Calculated properties

Within r²SCAN, the (130) surface of sodium lithium gallium arsenide Na2LiGaAs2 (space group Cmce, #64) (terminated by Na over As, Na, LiGa, As, Na and As) is found to have a Δz of surface Na (positive away from the slab center) of -0.16 angstrom.